Q: What does r2SCAN+rVV10 give for P3121 Te(10-10) on R-3c LaAlO3(11-20)?
A: The work of separation is 0.38 J m⁻², the shortest film–substrate distance is 2.91 Å and the interface dipole potential step ΔV is -0.16 eV.

Q: What does r2SCAN+rVV10 give for Co (0001) bonded to orthorhombic perovskite-structured LaGaO3 (120) (remark: the interface didn't stay intact; this method failed a lab check: a work of adhesion's change between two substrates)?
A: The work of separation is 1.46 J m⁻², the effective work of adhesion min(W_sep, 2γ_metal) is 1.46 J m⁻² and the equilibrium wetting angle θeq is 115 deg.

Task: estimate the r2SCAN+rVV10 result for P63/mmc Pt2B(0001) on F-43m AlSb(110), fit 3 (remark: this method failed a lab check: work of separation).
Answer: work of separation 2.18 J m⁻²

Q: What does r2SCAN+rVV10 give for Cmcm VB(010) on F-43m GaN(110) (remark: this method failed a lab check: work of separation)?
A: The work of separation is 3.70 J m⁻².

Q: What does r2SCAN+rVV10 give for the rhombohedral NaInS2 (10-14)/cubic BaTe (100) interface?
A: The work of separation is 0.406 J m⁻², the shortest film–substrate distance is 3.07 Å and the interface dipole potential step ΔV is 0.297 eV.

Task: estimate the r2SCAN+rVV10 result for the cubic Ni (111)/rhombohedral RbNdO2 (0001) interface (remark: this method failed a lab check: work of separation).
Answer: work of separation 0.456 J m⁻²

Task: estimate the r2SCAN+rVV10 result for Pnma PtSi(101) on Fm-3m ZrN(100).
Answer: work of separation 2.43 J m⁻², shortest film–substrate distance 1.93 Å and work function of PtSi minus that of ZrN 2.94 eV

Task: estimate the r2SCAN+rVV10 result for Mg (0001) bonded to B-terminated rhombohedral MoB2-structured MoB2 (0001).
Answer: work of separation 2.46 J m⁻², effective work of adhesion min(W_sep, 2γ_metal) 1.33 J m⁻², equilibrium wetting angle θeq 0 deg and interfacial distance 2.05 Å

Q: What does r2SCAN+rVV10 give for Ni(001) on LiGaO2(010) (β-NaFeO2 structure) (remark: this method failed a lab check: a work of adhesion's change between two substrates)?
A: The work of separation is 1.83 J m⁻², the effective work of adhesion min(W_sep, 2γ_metal) is 1.83 J m⁻² and the equilibrium wetting angle θeq is 112 deg.

Q: What does r2SCAN+rVV10 give for the cubic HoHg (110)/cubic CoSi2 (110) interface, fit 2?
A: The work of separation is 2.84 J m⁻², the shortest film–substrate distance is 2.68 Å and the work function of HoHg minus that of CoSi2 is -1.23 eV.

Q: What does r2SCAN+rVV10 give for Cu (111) bonded to B-type pentoxide-structured Nb2O5 (110) (remark: this method failed a lab check: a work of adhesion's change between two substrates)?
A: The work of separation is 0.96 J m⁻², the effective work of adhesion min(W_sep, 2γ_metal) is 0.96 J m⁻² and the equilibrium wetting angle θeq is 119 deg.

Task: estimate the r2SCAN+rVV10 result for Os (0001) bonded to B-terminated aluminium diboride-structured VB2 (0001).
Answer: work of separation 4.56 J m⁻², effective work of adhesion min(W_sep, 2γ_metal) 4.56 J m⁻², equilibrium wetting angle θeq 75 deg and interfacial distance 1.96 Å